Simulation summary

| crystal | symmetry | method | remark | total magnetic moment per atom [μB per atom] |
|---|---|---|---|---|
| La5DyAl2 | #11 | r²SCAN | 4f moments left out | 0.00 |
| ThNiP | P63/mmc | r²SCAN | - | 0.00 |